First-principles data

Pd12Rh2Co (No. 12)
functional: HSE
remark: doubtful: it includes the strain energy of another functional's geometry
formation energy: -0.11 eV/atom

TaV2Mo8 (C2/m)
functional: r²SCAN
unscreened plasma energy of free electrons: 6.57 eV
least unscreened plasma energy over polarisations: 6.16 eV
lowest plasmon: 11.10 eV
plasmonic quality −ε1/ε2 at 633 nm: 0.06
sunlight absorbed by an opaque piece: 34 %
daylight through a 10 nm film: 15 %